* double perovskite Ba₂MgTeO₆, calculated at 600 K: DFT (r2SCAN) frequency below which heat is carried in 100 nm grains (50%) 77 cm-1, frequency below which heat is carried in 100 nm grains (90%) 285 cm-1
* AgAu₂O₄ [I4₁/a, No. 88], calculated at 600 K: DFT (r2SCAN) frequency below which heat is carried in 100 nm grains (50%) 68 cm-1, frequency below which heat is carried in 100 nm grains (90%) 179 cm-1
* Gd₃CuSnS₇ [P6₃, No. 173], calculated at 300 K: DFT (r2SCAN) frequency below which heat is carried in 100 nm grains (50%) 36 cm-1, frequency below which heat is carried in 100 nm grains (90%) 99 cm-1
* In₃CrO₆ [R-3, No. 148], calculated at 300 K: r2SCAN+U frequency below which heat is carried in 100 nm grains (50%) 79 cm-1, frequency below which heat is carried in 100 nm grains (90%) 167 cm-1
* Cu2MnGeSe4 [Pmn21], at 300 K: DFT (r2SCAN) frequency below which heat is carried in 100 nm grains (50%) 39 cm-1, frequency below which heat is carried in 100 nm grains (90%) 102 cm-1
* ZnAlCr₄S₈ [F-43m, No. 216], calculated at 600 K: DFT (r2SCAN) frequency below which heat is carried in 100 nm grains (50%) 75 cm-1, frequency below which heat is carried in 100 nm grains (90%) 196 cm-1
* Sr₆YRh(BO₃)₆ [R-3, No. 148], calculated at 300 K: DFT (r2SCAN) frequency below which heat is carried in 100 nm grains (50%) 57 cm-1, frequency below which heat is carried in 100 nm grains (90%) 159 cm-1
* MgZr(BO₃)₂ [R-3, No. 148], calculated at 600 K: DFT (r2SCAN) frequency below which heat is carried in 100 nm grains (50%) 116 cm-1, frequency below which heat is carried in 100 nm grains (90%) 363 cm-1